DFT results

| crystal | functional | interface separation energy [J/m2] | shortest interfacial contact distance [angstrom] | interface dipole barrier [eV] |
|---|---|---|---|---|
| R3m InSe(0001) on Fm-3m SrO(100) | r2SCAN+rVV10 | 0.35 | 3.32 | 0.81 |